Compound	Symmetry	Case	Method	Remark	Magnetic-ion contribution to the states at the poorer edge of the DMFT gap (0 if there is no gap or a wide band sets it) [%]
trigonal Fe3Al2Si	P-3m1	double counting: fixed, bands: r2scan, kelvin: 600	r2SCAN+DMFT at 600 K with a fixed double counting	-	0.00
orthorhombic TaWMn4Al4Si8	Cmmm	double counting: fixed, bands: pbesol, kelvin: 600	PBEsol+DMFT at 600 K with a fixed double counting	-	0.00
VBi3	Pnma	double counting: fixed, bands: r2scan, kelvin: 600	r2SCAN+DMFT at 600 K with a fixed double counting	-	0.00
eta-carbide Ti3NiAl2C	-	-	PBEsol+DMFT at 600 K with a fixed double counting	-	0.00
tetragonal Mg15Ni7Al8O15	P4/mmm	double counting: following, bands: pbesol, kelvin: 600	PBEsol+DMFT at 600 K	-	0.00
hexagonal HfNbMn3Ge	P6_3mc	double counting: fixed, bands: r2scan, kelvin: 600	r2SCAN+DMFT at 600 K with a fixed double counting	-	0.00
cubic CoPt3	Pm-3m	-	PBEsol+DMFT at 600 K with a fixed double counting	-	0.00
rhombohedral Tm5ZrMnCo9Si2	R3m	-	PBEsol+DMFT at 600 K with a fixed double counting	4f levels left out	0.00